DFT results

- Tb3VCd5 [R-3]: GGA-PBE cell volume V (hexagonal axes, Z = 6) 1311 Å³
- MnFeGa [I4mm]: r²SCAN (remark: doubtful) cell volume V 79.77 Å³, number of formula units Z 2
- Y2Al3N5 [I4/mmm]: MACE-MPA-0 (machine-learned potential) cell volume V (Z = 2) 233.9 Å³, volume per atom 11.69 Å³
- UReO6 [P4/mmm]: GAM cell volume V (8 atoms) 127.1 Å³
- Ga4Al3InAs6Bi2 [Cm]: HSE cell volume V 823.2 Å³, number of formula units Z 2, volume per atom 25.72 Å³
- MgHg2TeSSe [P2_1]: r²SCAN cell volume V (12 atoms) 348.8 Å³, volume per atom 29.07 Å³
- MgLa2MoO6 [R-3]: GGA-PBEsol cell volume V (hexagonal axes, 30 atoms) 369.4 Å³
- SrGaSO2 [P4/mmm]: DFT-LDA cell volume V (5 atoms) 73.02 Å³
- W3Mo3Al2C4 [P3m1]: PET-MAD-S 1.6 (machine-learned potential) cell volume V (12 atoms) 148.9 Å³
- CoPtCu [Imm2]: MACE-MPA-0 (machine-learned potential) cell volume V (6 atoms) 78.27 Å³
- Ba3Zr2O7 [I4/mmm]: r2SCAN0 cell volume V (Z = 2) 380.6 Å³, volume per atom 15.86 Å³
- CuB4AsS3 [Pm]: r²SCAN cell volume V (9 atoms) 133.5 Å³
- InAlSb2 [P3m1]: r²SCAN cell volume V 129.0 Å³, number of formula units Z 1
- BaCaSbH [P4/nmm]: r2SCAN+rVV10 cell volume V 217.5 Å³, number of atoms in the cell 8, volume per atom 27.19 Å³
- CsRbPb2Cl6 [P4/mmm]: GGA-PBE cell volume V (10 atoms) 379.2 Å³
- SrV2O5 [Pmmn]: r2SCAN+U cell volume V 213.4 Å³, number of atoms in the cell 16
- K3Na3CoO4 [P6_3mc]: PBE+U cell volume V (Z = 2) 370.5 Å³
- LiAuSn2 [P-3m1]: TPSS cell volume V (4 atoms) 90.57 Å³, volume per atom 22.64 Å³
- Zn4SnGe3N8 [P1]: GGA-PBEsol cell volume V 189.0 Å³, number of atoms in the cell 16
- Ta2Ru [I4/mmm]: BLYP cell volume V 104.4 Å³, number of atoms in the cell 6, volume per atom 17.39 Å³
- CdI2-type ZrSe2: r2SCAN+D3 cell volume V (3 atoms) 76.56 Å³, volume per atom 25.52 Å³
- Tl5AlBi6 [I4/mmm]: PET-OMAD-S (machine-learned potential) cell volume V 695.5 Å³, number of formula units Z 2
- Al4Zr4Te3Se [I4mm]: r²SCAN cell volume V 541.4 Å³, number of formula units Z 2, volume per atom 22.56 Å³
- BaNiBiO6 [P312]: TM cell volume V (9 atoms) 138.6 Å³
- CrCl2 [Cmc2_1]: rVV10 (remark: not the ground state) cell volume V 277.1 Å³, number of atoms in the cell 12
- Ga3PSe3 [Cm]: HSE cell volume V (Z = 2) 330.5 Å³
- HfNbCSi [R3m]: GGA-PBE cell volume V (hexagonal axes) 179.2 Å³, number of atoms in the cell 12, volume per atom 14.93 Å³
- Sn3Ge6Si [R3m]: DFT-LDA cell volume V (hexagonal axes) 745.5 Å³, number of formula units Z 3
- KLaHf2O6 [Amm2]: r²SCAN cell volume V 277.6 Å³, number of atoms in the cell 20
- orthorhombic GeS: rev-vdW-DF2 cell volume V 167.4 Å³, number of formula units Z 4
- BeZnGeSiAs4 [I-4]: SevenNet-0 (machine-learned potential) cell volume V 340.2 Å³, number of atoms in the cell 16
- Cu2CdSnSe2Te2 [Fmm2]: r²SCAN cell volume V (32 atoms) 875.7 Å³